At the r2SCAN+rVV10 level, melt-quenched amorphous In₀.₄₇Ga₀.₃Sn₀.₂₃O₁.₆₁ (remark: a learned potential made the glass) shows a site-averaged Ga Born charge of 2.99 e, a site-averaged In Born charge of 3.31 e, a site-averaged O Born charge of -2.09 e and a site-averaged Sn Born charge of 4.02 e.
According to r2SCAN meta-GGA, Ba₃In₂WO₉ (space group #71) has a principal EFG component Vzz at the W site of 2.68 ×10²¹ V/m² and an asymmetry parameter of the electric field gradient at W of 0.30.
At the r2SCAN meta-GGA level, Pd₆AlSe₂ (space group #107) shows an ε2 at 3 eV excluding the intraband (Drude) term of 8.7 and an ε2 at 5 eV excluding the intraband (Drude) term of 3.8.
At the r2SCAN+rVV10 level, Au₂Se (space group #129) shows an interband absorption onset energy of 0.68 eV, a solar absorptance αs (opaque) of 62 %, a T_lum (film thickness 10 nm) of 45 %, a width of the hyperbolic region of 0.00 eV and an average interband contribution to Im(ε) in the 800–2500 nm range of 6.2.
According to r2SCAN+rVV10, Ga2AlAsTe3 (space group Cm) has an elastic shear modulus of 27.0 GPa, a Young's modulus of 67.1 GPa, a Poisson's ratio σ of 0.24, a mass density of 5.21 g/cm³, a K of 43.4 GPa and a universal anisotropy of 0.75.
At the r2SCAN meta-GGA level, La₂Cu₄AuSi₃ (space group #115) shows a CIE L* of 75, a redness (a*) of 4, a CIE b* of -1 and a C* value in CIELAB color space of 4.
According to GGA-PBEsol, In2O3 (space group Pbcn) (+0.75% uniaxial strain along [010]) (remark: doubtful) has a static dielectric constant κ of 14.8.
At the DD-RSH-CAM with spin-orbit coupling level, ordered Cd₀.₅Zn₀.₅Te₀.₂₅Se₀.₇₅ (space group #5) shows a computed VBM–CBM gap of 2.03 eV.
According to r2SCAN meta-GGA, telluropalladinite (Pd₉Te₄) has a DOS at EF with SOC of 0.37 per eV per atom.
At the r2SCAN meta-GGA level, Gd₂CBr (space group #194) (remark: without LO-TO splitting) shows a maximum zone-center phonon frequency (no LO-TO splitting) of 385 cm^-1.
At the r2SCAN meta-GGA level, Mn13Ge2 (space group P-1) shows a C44 of 65.1 GPa, a C55 of 66.1 GPa, a C66 of 35.3 GPa, a C14 of -12.4 GPa, a C15 of -11.2 GPa and a C16 of -2.9 GPa.
At the r2SCAN meta-GGA level, NiPt₆Al (space group #123) shows a net magnetization of 0.24 μ_B/atom.